First-principles data

PtP2S6 (space group C2, no. 5), hydrogen at an interstitial site (H_i), Δμ at the growth limit of lowest defect ΔHf by r2SCAN+rVV10 with HSE06 band edges -> formation energy with Fermi level at valence band top (charge +1) -0.16 eV, formation energy with Fermi level at valence band top (charge 0) 1.27 eV, formation energy with Fermi level at valence band top (charge -1) 2.93 eV
ordered Mg0.25Cd0.75S (space group P-43m, no. 215), nitrogen dopant on a sulfur site (NS), Δμ at the growth limit of lowest defect ΔHf by r2SCAN+rVV10 with HSE06 band edges -> formation energy with Fermi level at valence band top (charge +2) 2.51 eV, formation energy with Fermi level at valence band top (charge 0) 3.35 eV, formation energy with Fermi level at valence band top (charge -1) 4.17 eV
Nd(SO4)(OH) (space group P21/c, no. 14), fluorine dopant on an oxygen site (FO), 4e site at (0.24, 0.59, 0.04), most favorable growth conditions for the defect by r2SCAN with HSE06 band edges -> formation energy with Fermi level at valence band top (charge +1) -2.32 eV, formation energy with Fermi level at valence band top (charge 0) 3.31 eV, formation energy with Fermi level at valence band top (charge -1) 7.62 eV
Zn4B6O13 (space group I-43m, no. 217), boron-site vacancy (VB), Δμ at the growth limit of lowest defect ΔHf by r2SCAN with HSE06 band edges -> formation energy with Fermi level at valence band top (charge +1) 4.33 eV, formation energy with Fermi level at valence band top (charge 0) 6.16 eV, formation energy with Fermi level at valence band top (charge -1) 8.53 eV, formation energy with Fermi level at valence band top (charge -2) 11.40 eV, formation energy with Fermi level at valence band top (charge -3) 15.22 eV
Zn2GeSiP4 (space group I-4, no. 82), zinc-site vacancy (VZn), Wyckoff 2c, x = 0, y = 0.5, z = 0.25, in the chemical potential limit that most favors the defect by r2SCAN with HSE06 band edges (remark: further charges may be stable) -> formation energy with Fermi level at valence band top (charge +2) 1.83 eV, formation energy with Fermi level at valence band top (charge +1) 2.35 eV, formation energy with Fermi level at valence band top (charge 0) 3.35 eV, formation energy with Fermi level at valence band top (charge -2) 3.58 eV
silver magnesium indium sulfide AgMg2InS4 (space group I-42m, no. 121), silver on the magnesium site (AgMg), Δμ at the growth limit of lowest defect ΔHf by r2SCAN with HSE06 band edges -> formation energy with Fermi level at valence band top (charge 0) 0.69 eV, formation energy with Fermi level at valence band top (charge -1) 1.83 eV
potassium sodium sulfide KNaS (space group Pnma, no. 62), potassium on the sodium site (KNa), Δμ at the growth limit of lowest defect ΔHf by r2SCAN with HSE06 band edges -> formation energy with Fermi level at valence band top (charge 0) 0.34 eV
ordered Hf0.75Ti0.25O2 (space group P-1, no. 2), nitrogen dopant on an oxygen site (NO), 2i site at (0.04, 0.03, 0.62), under the growth conditions most favorable for the defect by r2SCAN with HSE06 band edges (remark: further charges may be stable) -> formation energy with Fermi level at valence band top (charge +3) -1.57 eV, formation energy with Fermi level at valence band top (charge +1) 1.06 eV, formation energy with Fermi level at valence band top (charge 0) 2.74 eV, formation energy with Fermi level at valence band top (charge -1) 4.16 eV
LaTmO3 (space group Pnma), interstitial Tm, in the growth that favours it most by r2SCAN with HSE06 band edges -> formation energy with Fermi level at valence band top (charge -3) 22.80 eV
GeSb2Te4 (space group R3m, no. 160), tellurium on the germanium site (TeGe), Δμ at the growth limit of lowest defect ΔHf by r2SCAN+rVV10 with HSE06 band edges (remark: further charges may be stable) -> formation energy with Fermi level at valence band top (charge +2) 1.02 eV, formation energy with Fermi level at valence band top (charge +1) 1.07 eV, formation energy with Fermi level at valence band top (charge 0) 0.97 eV
GaAl2P3 (space group Cc), Si on Ga's site, in the growth that favours it most by r2SCAN with HSE06 band edges -> formation energy with Fermi level at valence band top (charge +1) -1.16 eV, formation energy with Fermi level at valence band top (charge 0) 1.08 eV, formation energy with Fermi level at valence band top (charge -1) 3.70 eV
cadmium beryllium sulfide CdBeS2 (space group I-42d, no. 122), interstitial beryllium (Be_i), Δμ at the growth limit of lowest defect ΔHf by r2SCAN with HSE06 band edges (remark: further charges may be stable) -> formation energy with Fermi level at valence band top (charge +2) -1.30 eV, formation energy with Fermi level at valence band top (charge +1) 1.42 eV, formation energy with Fermi level at valence band top (charge 0) 4.09 eV